Simulation summary

PET-MAD predicts that Ba₂Zn₃Si₂O₉ (R3) (temperature: 1200) has a mean CLTE, 300 K to 1200 K (MD, universal potential) of 11.4 ×10⁻⁶ K⁻¹.
PET-MAD gives Ca₄Pd₇Ge₆ (Im-3m) (temperature: 1200) a mean CLTE, 300 K to 1200 K (MD, universal potential) of 25.9 ×10⁻⁶ K⁻¹ and a thermal expansion anisotropy (max − min over the cell axes) from 300 K to 1200 K in MD with a universal interatomic potential of 0.0 ×10⁻⁶ K⁻¹.